{"compound": "As4B2GaIn", "space_group": "P1, No. 1", "method": "r2SCAN meta-GGA", "cell volume [Å³]": 151.7, "number of formula units Z": 1}
{"compound": "InLaRh", "space_group": "P-62m, No. 189", "method": "r2SCAN meta-GGA", "unit-cell volume (Z = 3) [Å³]": 209.2}
{"compound": "WC-type molybdenum monocarbide", "method": "SevenNet-l3i5 (machine-learned potential)", "unit cell volume [Å³]": 20.98, "number of atoms in the cell": 2}
{"compound": "As4Ba4Ca10Cs5Sn5", "space_group": "P4mm, No. 99", "method": "r2SCAN+rVV10", "volume of the conventional unit cell (28 atoms) [Å³]": 1089}